monoclinic ZrO2 in P21/c, C on O's site next to La on Zr's site by HSE06 -> metastable charge-state transition level (4+/3+) referenced to the VBM 2.17 eV, metastable charge-state transition level (4+/3+) under the CBM 3.04 eV, metastable charge-state transition level (3+/2+) referenced to the VBM 3.12 eV, metastable charge-state transition level (3+/2+) under the CBM 2.09 eV, metastable charge-state transition level (2+/+) referenced to the VBM 2.95 eV, metastable charge-state transition level (2+/+) under the CBM 2.25 eV
Sr3Pt4As4 in Pmmm by r2SCAN -> average net Bader charge per Sr atom 1.45 e, average net Bader charge per Pt atom -0.73 e, average net Bader charge per As atom -0.36 e
Ce2PuN2Se2 in C2/m by HSE06 -> calculated E<sub>gap</sub> 1.5 eV
YCdSi in P-62m, on the lattice of YAgSi by r2SCAN -> density of states within about 0.2 eV of the Fermi energy 0.707 states/eV per atom
tetragonal Ba<sub>2</sub>BeN<sub>2</sub> in #139, -1.5% [100] uniaxial strain by revTPSS -> calculated E<sub>g</sub> (direct) 0.827 eV
Al5C3N in P63mc by r2SCAN with HSE06 band edges -> p-type Fermi-level pinning energy relative to the valence band maximum 1.20 eV, E<sub>C</sub> − E<sub>F</sub> at the n-type dopability limit 0.49 eV
La4MgIn3 in I4/mmm by r2SCAN -> nearest-neighbour La–In distance 3.40 Å, nearest-neighbour La–Mg distance 3.44 Å
AuBe5-type ZrNi5 in F-43m, double counting: fixed, kelvin: 600, wavelength: 633 by r2SCAN+DMFT at 600 K with a fixed double counting, paramagnetic, from the conductivity under 0.5 eV -> plasma energy from the DMFT conductivity integrated up to 0.5 eV 4.27 eV
rhombohedral K<sub>2</sub>BiGaI<sub>6</sub> in #146 by r2SCAN+rVV10 -> magnitude of C<sub>Q</sub>(Ga) 1.60 MHz, highest Ga NQR frequency 0.799 MHz
Pb2ZnF6 in P42/ncm by HSE06 -> calculated E<sub>gap</sub> 5.9 eV
NbMoMn4 in F-43m by r2SCAN (remark: With all its spins parallel, the crystal lies 146 meV per spin above this order in r2SCAN, which is far less than in the model. So its spins don't follow the model, and none of these values can be relied on) -> average spin moment per Mn atom including induced moments 2.79 μ_B
YbGa6 in P4/nbm by r2SCAN -> D(E<sub>F</sub>) with spin-orbit interaction 0.55 per eV per atom
Au2GeBi2 in P-1 by HLE17 -> density of states within about 0.2 eV of the Fermi energy 0.424 states/eV per atom
rhombohedral ScInGaNiO<sub>6</sub> in #146 by r2SCAN+rVV10 -> formation enthalpy -2.2 eV atom⁻¹
NaIO2F2 in Cmcm, electrons by HSE06 + SOC -> thermopower at 900 K for a doping level of 1e+18 cm⁻³ -792 μV/K, thermopower at 900 K for a doping level of 1e+19 cm⁻³ -593 μV/K, thermopower at 900 K for a doping level of 1e+20 cm⁻³ -395 μV/K, thermopower at 900 K for a doping level of 1e+21 cm⁻³ -197 μV/K
monoclinic K<sub>2</sub>CdP<sub>2</sub>O<sub>7</sub> in #15 by r2SCAN -> m<sub>e</sub>* 0.53 m_0
trigonal InGa<sub>2</sub>Al<sub>3</sub>P<sub>6</sub> in #156 by DSH -> calculated maximum bandgap in the neighbourhood of the Fermi energy 2.118 eV, calculated E<sub>gap</sub> (HOMO-LUMO) 2.118 eV
trigonal TlCaInCl<sub>6</sub> in #163 by r2SCAN+rVV10 -> atomic volume 30 Å3/atom
orthorhombic Mg<sub>2</sub>SnO<sub>4</sub> in #55, with the lattice vectors of Cd<sub>2</sub>SnO<sub>4</sub> by DD-r2SCANH -> calculated E<sub>gap</sub> 5.0 eV
In2GaAl3As6 in P31m, Tl substituting for Al, 1 in 9 by MS0 -> calculated maximum bandgap in the neighbourhood of the Fermi energy 0.978 eV, calculated E<sub>gap</sub> (HOMO-LUMO) 0.978 eV
rhombohedral NaLaTe<sub>2</sub> in #166 by r2SCAN -> lowest zone-centre optic mode frequency (negative when imaginary) 87.28 cm-1, one-third of the trace of the high-frequency dielectric tensor 6.290, direction-averaged n(0) 2.508, birefringence (n<sub>e</sub> − n<sub>o</sub>) -0.289
Ti3S4 in P63/m by r2SCAN -> total magnetic moment per atom 0.0 Bohr magnetons per atom
Fd-3m PrPt2(111) on P63/mmc Li3As(0001) by r2SCAN+rVV10 (remark: this method failed a lab check: work of separation) -> separation work 1.56 J m⁻²
tetragonal TaPt<sub>6</sub>Sb in #123 by r2SCAN -> atomic volume 16 Å3/atom
tetragonal EuFe<sub>2</sub>As<sub>2</sub> in #139 by r2SCAN+U -> average spin moment per Eu atom including induced moments 7.06 μ_B, average spin moment per Fe atom including induced moments 2.93 μ_B
monoclinic GaAl<sub>4</sub>BN<sub>6</sub> in #8 by r2SCAN -> atomic volume 10 Å3/atom
Zr2CuAl5 in Pbam by r2SCAN -> real relative permittivity (n² − k²) at 633 nm 7.7, ε<sub>2</sub> at 633 nm 19
C13H9AuCl3N in P-1 by r2SCAN+rVV10 -> calculated smallest direct band-gap energy E<sub>g</sub>,dir 1.46 eV, calculated band gap with SOC 1.45 eV
orthorhombic Na<sub>3</sub>VB<sub>6</sub>O<sub>13</sub> in #19 by r2SCAN -> calculated E<sub>gap</sub> 3.8 eV
trigonal Ca<sub>2</sub>Ga<sub>2</sub>Se<sub>2</sub>S<sub>3</sub> in #164 by r2SCAN+rVV10 -> overall nucleus-to-nucleus thickness of the 2D sheet 12.89 Å, monolayer strain on release from the crystal 0.0 %, centre-to-centre layer separation in the crystal 16.14 Å, shortest interlayer contact 3.97 Å
trigonal RbScTe<sub>2</sub> in #164 by PET-OMAD-S (machine-learned potential) -> Voigt–Reuss–Hill shear modulus 18.61 GPa, VRH-averaged elastic modulus E 46.62 GPa, elastic tensor component C<sub>11</sub> 53.47 GPa, elastic tensor component C<sub>12</sub> 18.30 GPa, elastic tensor component C<sub>13</sub> 18.77 GPa, elastic tensor component C<sub>33</sub> 65.01 GPa
rhombohedral BaCd<sub>3</sub>Br<sub>8</sub> in #166 by r2SCAN+rVV10 -> nearest-neighbour Cd–Br distance 2.79 Å, nearest-neighbour Ba–Br distance 3.13 Å